Calculated properties

InLaOTe2 (Aem2) was studied in DFT (r2SCAN), where its volume of the unit cell (Z = 4) equals 539.0 Å³.
PuPt3 (P4/mmm) was studied in DFT-PBEsol (remark: not the ground state), where its unit cell volume (Z = 1) equals 68.78 Å³.
O6RhRuSn (P42nm) was studied in DFT (r2SCAN), where its volume of the conventional unit cell equals 198.5 Å³, its number of formula units Z equals 2 and its volume per atom equals 11.03 Å³.
Nb2CN (Pmm2) was studied in DFT-PBE, where its volume of the unit cell equals 44.99 Å³, its number of formula units Z equals 1 and its volume per atom equals 11.25 Å³.
Au3Ca2Ga4In (P-4m2) was studied in DFT (r2SCAN), where its unit cell volume equals 207.5 Å³ and its number of formula units Z equals 1.
Co2Cu2MnPt (P4/mmm) was studied in DFT (r2SCAN), where its conventional cell volume (6 atoms) equals 75.66 Å³.
NaMoAs (R-3) was studied in r2SCAN+rVV10, where its cell volume V (hexagonal axes, 54 atoms) equals 1138 Å³ and its volume per atom equals 21.08 Å³.
KLiSe (P4/nmm) was studied in DFT (r2SCAN), where its unit cell volume (6 atoms) equals 146.2 Å³ and its volume per atom equals 24.37 Å³.
eta-AuSn4 (Ccce) was studied in DFT-PBEsol, where its unit cell volume equals 497.4 Å³ and its number of atoms in the cell equals 20.
TaW2MoAs4 (Pmm2) was studied in optB88-vdW, where its volume of the unit cell equals 135.0 Å³ and its number of formula units Z equals 1.
AlTi5 (Cmmm) was studied in DFT (r2SCAN), where its volume of the conventional unit cell (12 atoms) equals 202.2 Å³ and its volume per atom equals 16.85 Å³.
GaAl3As3Bi (R3m) was studied in r2SCAN+D3(BJ), where its cell volume (hexagonal axes) equals 591.1 Å³ and its number of formula units Z equals 3.
MnNdOTe2 (C2/m) was studied in DFT-PBEsol, where its unit cell volume equals 418.8 Å³ and its number of atoms in the cell equals 20.
HfO6ScTa (P42nm) was studied in hybrid DFT (HSE06), where its unit cell volume equals 217.1 Å³ and its number of atoms in the cell equals 18.
Within hybrid DFT (HSE06), Al (Pm-3n) is found to have a conventional cell volume (8 atoms) of 134.0 Å³ and a volume per atom of 16.75 Å³.
Within DFT (r2SCAN), BGe3Ta5 (P63/mcm) is found to have a unit cell volume (Z = 2) of 272.5 Å³ and a volume per atom of 15.14 Å³.
Within DFT (r2SCAN), As2CSc6 (P21/c) is found to have a volume of the conventional unit cell of 351.5 Å³ and a number of atoms in the cell of 18.
Within HSE06+D3, F (R-3m) (remark: doubtful: two programs disagree under rVV10) is found to have a conventional cell volume (hexagonal axes) of 96.94 Å³ and a number of atoms in the cell of 6.
Within hybrid DFT (HSE06), AlNb4 (C2/m) is found to have a unit cell volume (Z = 2) of 174.7 Å³ and a volume per atom of 17.47 Å³.
α-O2Pb (Pbcn) was studied in optPBE-vdW, where its volume of the unit cell equals 173.5 Å³ and its number of atoms in the cell equals 12.
Ba2Rh4Si5 (Cmcm) was studied in DFT (r2SCAN), where its unit cell volume equals 832.9 Å³ and its number of atoms in the cell equals 44.
cubic perovskite CsCaCl3 (Pm-3m) was studied in rev-vdW-DF2, where its cell volume (5 atoms) equals 155.2 Å³.
Ge2LaMgZn2 (P-3m1) was studied in DFT-PBEsol, where its volume of the conventional unit cell equals 116.1 Å³ and its number of formula units Z equals 1.
Within DFT (r2SCAN), Ti4NiIr (P4/mmm) is found to have a unit cell volume (Z = 1) of 89.28 Å³.